DFT results

| compound | symmetry | case | theory | remark | result |
|---|---|---|---|---|---|
| ScTlP2S7 | C2 | - | r2SCAN+rVV10 | - | gap slope with pressure -50.1 meV/GPa; computed gap slope with log volume 1.23 eV; computed least direct gap slope with log volume 0.84 eV; hydrostatic bulk modulus 24.6 GPa |
| Pd6Fe2Ti | Fmmm | - | r2SCAN | - | states at the Fermi level 0.50 per eV per atom |
| AlGaAuSc | Pmmm | - | r2SCAN | - | quadrupole coupling size (Ga) 28.1 MHz; highest NQR line (Ga) 16.0 MHz; field gradient Vzz (Al) 1.82 ×10²¹ V/m²; field gradient's asymmetry (Al) 0.00; quadrupole coupling size (Al) 6.45 MHz; highest NQR line (Al) 1.93 MHz |
| LaRhGe2 | Cmcm | - | r2SCAN | - | mean phonon frequency (La) 101 cm-1; mean phonon frequency (Rh) 151 cm-1; mean phonon frequency (Ge) 154 cm-1 |
| TiGeO3 | R-3 | - | r2SCAN+U+rVV10 | - | distance to the next valence band 2.11 eV |
| NbC on InGaP2(110) | - | - | r2SCAN | - | interface energy 0.57 J/m² |
| Ag3Na2F8 | P-1 | - | r2SCAN | - | hole mass (at 15° from [11−1]) 5.9 m_e; hole mass (at 24° from [1−11]) 29 m_e; hole mass (at 15° from [011]) 44 m_e |
| ReTl2I2Cl4 | C2/m | - | r2SCAN+rVV10 | - | mean electron effective mass 6.00 electron masses |
| C2H12FeN10O6 | P-1 | - | r2SCAN+rVV10 | without LO-TO splitting | highest zone-center phonon frequency 3343 cm⁻¹ |
| YIn2AlS6 | C2/c | - | r2SCAN+rVV10 | - | mean Bader charge (Y) 2.07 e; mean Bader charge (In) 1.41 e; mean Bader charge (Al) 2.34 e; mean Bader charge (S) -1.21 e |
| MoSc2CaO6 | P1 | - | r2SCAN+U | - | Neel temperature 8.0 K; mean field temperature 10 K; Curie Weiss temperature -4.6 K; magnon bandwidth 3.1 meV; fastest magnon speed 1.3 km/s; slowest magnon speed 0.90 km/s |
| Mo3MnGa2C2 | P3m1 | (10-10) surface, ending in Ga (out of Mo2Ga) over MoMn (out of MoMnGa) and 2 C | r2SCAN | - | work function 4.3 eV |